r²SCAN run on SrNi2In3 [Cmcm] finished: convex hull distance ΔE_hull = 77 meV atom⁻¹, atomization energy per atom = 3.36 eV atom⁻¹, Fermi-level density of states = 0.57 per eV per atom, bare linear specific-heat coefficient γb = 8.10 mJ/(mol K²), D_calc = 7.18 g/cm³
r²SCAN run on Mn3NiAs4 [P2/m] finished: convex hull distance ΔE_hull = 53 meV atom⁻¹, atomization energy per atom = 3.59 eV atom⁻¹, Fermi-level density of states = 0.59 per eV per atom, bare linear specific-heat coefficient γb = 11.12 mJ/(mol K²), D_calc = 6.71 g/cm³
r²SCAN run on Ti2VB4 [Immm] finished: convex hull distance ΔE_hull = 101 meV atom⁻¹, atomization energy per atom = 6.44 eV atom⁻¹, Fermi-level density of states = 0.35 per eV per atom, bare linear specific-heat coefficient γb = 5.88 mJ/(mol K²), D_calc = 4.85 g/cm³
r²SCAN run on CrCo3Ni2 [No. 12] finished: convex hull distance ΔE_hull = 111 meV atom⁻¹, atomization energy per atom = 4.40 eV atom⁻¹, Fermi-level density of states = 0.72 per eV per atom, bare linear specific-heat coefficient γb = 10.20 mJ/(mol K²), D_calc = 8.70 g/cm³
r²SCAN run on Pd7InBi2As2 [No. 12] finished: convex hull distance ΔE_hull = 76 meV atom⁻¹, atomization energy per atom = 3.80 eV atom⁻¹, Fermi-level density of states = 0.42 per eV per atom, bare linear specific-heat coefficient γb = 11.8 mJ/(mol K²), D_calc = 10.26 g/cm³, formation energy with SOC = -0.339 eV atom⁻¹
r²SCAN run on Zr3Ag5 [P4/mmm] finished: convex hull distance ΔE_hull = 72 meV atom⁻¹, atomization energy per atom = 3.95 eV atom⁻¹, Fermi-level density of states = 0.49 per eV per atom, bare linear specific-heat coefficient γb = 9.12 mJ/(mol K²), D_calc = 8.66 g/cm³
r²SCAN run on NiCoPdS4 [Imma] finished: convex hull distance ΔE_hull = 33 meV atom⁻¹, atomization energy per atom = 4.08 eV atom⁻¹, Fermi-level density of states = 0.37 per eV per atom, bare linear specific-heat coefficient γb = 6.09 mJ/(mol K²), D_calc = 5.33 g/cm³
r²SCAN run on FeCoAl [No. 156] finished: convex hull distance ΔE_hull = 81 meV atom⁻¹, atomization energy per atom = 4.62 eV atom⁻¹, Fermi-level density of states = 0.58 per eV per atom, bare linear specific-heat coefficient γb = 4.08 mJ/(mol K²), D_calc = 6.75 g/cm³